Rb2SnCl4F2 [C2/m] was studied in r2SCAN+rVV10, where its rubidium 4p occupation number per atom equals 6.0, its barycentre of the filled part of the Rb 4p band referenced to the valence band edge E$_v$ equals -8.27 eV, its tin 5s occupation number per atom equals 0.8, its barycentre of the filled part of the Sn 5s band referenced to the valence band edge E$_v$ equals -6.92 eV, its tin 5p occupation number per atom equals 0.9 and its barycentre of the filled part of the Sn 5p band referenced to the valence band edge E$_v$ equals -3.36 eV.

Within HSE06+SOC, electrons in zinc-blende InAs [F-43m] is found to have a max. power factor/τ (Seebeck magnitude ≥ 100 μV/K, T = 900 K) of 3.2 ×10¹⁰ W/(m K² s).